Calculated properties

[HSE06] Na₂Ni(C₅O₅)₂·6H₂O (P-1): calculated band-gap energy = 2.7 eV
[HSE06] Cd₂Pd₂Sc (C2/m) (remark: without LO-TO splitting): highest Γ-point phonon frequency = 215 cm-1
[r²SCAN] Ir₃Pt₃Ti₂ (Pmmm): CIELAB lightness L* = 84, CIE 1976 a* coordinate = 0.00, CIE b* = -1, CIELAB chroma = 1
[PET-OMAD-S (machine-learned potential)] BeCdHP (P3m1): C44 = 15.27 GPa, Poisson's ratio (Voigt–Reuss–Hill average) = 0.327, longitudinal sound velocity vl (polycrystalline) = 4.296 km s⁻¹, isotropic aggregate VS = 2.177 km s⁻¹, Debye temperature from elastic constants = 308.9 K
[r²SCAN] erbium trihydride (P-3c1), (0001) surface, terminated by 3 H, with H beneath: outward shift δz of outer H atoms with respect to mid-slab = 0.01 Å
[SCAN+rVV10] IrNi (R-3m), (10-10) surface, 6.1 Å thin film (remark: doubtful: it includes the strain energy of another functional's geometry): specific surface energy = 3.1 J m-2
[r²SCAN] gold(III) oxide (Fdd2): softest optical mode frequency at q = 0 (negative if unstable) = 91.39 cm-1, average κL at 300 K = 36.83 W m⁻¹ K⁻¹, directionally averaged lattice thermal conductivity at 300 K without isotope scattering = 36.85 W m⁻¹ K⁻¹
[r²SCAN] Pd₂TiV₅ (P-4m2), substitutional molybdenum impurity at the titanium site, sublattice concentration 1/4: a-axis lattice constant = 4.815 Å, c lattice constant = 4.833 Å, average distance from the dopant site to its 14 nearest neighbors = 2.798 Å, atomic volume change ΔΩ/Ω0 = 0.043 %
[r²SCAN] Cd₂NbO₆Sc (P2₁/c): mean atomic volume = 12 Å3/atom
[r²SCAN] Cu3FeS4 (P-43m), at 300 K (remark: metallic, and in good metals electrons carry most of the heat; the lattice part leaves out scattering by electrons, so may be too high): κL = 9.7 W m⁻¹ K⁻¹, phonon thermal conductivity of the isotopically pure crystal = 9.9 W m⁻¹ K⁻¹, phonon thermal conductivity κph in grains of size 100 nm = 4.4 W m⁻¹ K⁻¹, thermal diffusivity of the lattice = 4.9 mm²/s, volumetric specific heat at constant volume = 1.99 MJ/(m³ K), heat-capacity-weighted anharmonic linewidth (% of frequency) = 1.6
[HSE06] AuS₂Y (P6₃/mmc): clamped-ion dielectric permittivity ε(∞) = 5.26, optical index n = 2.29, Δn = 0.376, below-gap reflectance = 0.154, electronic polarizability volume = 14.7 Å³ per formula unit
[MACE-MPA-0 (machine-learned potential)] PdRh2 (Immm) (remark: without LO-TO splitting): highest Γ-point phonon frequency = 184 cm-1
[r²SCAN with HSE06 band edges] pseudocubic P₄Si₃ (P-43m), substitutional arsenic impurity at the silicon site, growth conditions giving the lowest defect formation energy (remark: further charges may be stable): formation energy in the +1 charge state with the Fermi level at the valence band maximum = 0.37 eV, formation energy in the 0 charge state with the Fermi level at the valence band maximum = 1.34 eV
[r²SCAN+rVV10] C8H9NO6 (P-1): formation energy per atom = -0.6 eV/atom
[r²SCAN] CuF₅Sr (C2/c): energy above the ground-state hull = 12 meV atom⁻¹, cohesive energy (E_coh) = 4.20 eV/atom, D_calc = 3.83 g/cc
[r²SCAN+rVV10] MoₓCr₁₋ₓTe₂ (x = 0.875) (P6₃/mmc), chemically disordered alloy: mean atomic volume = 26 Å3/atom